First-principles data

rhombohedral Bi$_3$Hf$_3$Ni$_3$Sb (space group R3c); Meep, on r2SCAN+rVV10 with the gap of HSE06; wire-grid extinction ratio at 248 nm 31.1 dB; wire-grid transmittance at 248 nm 51 %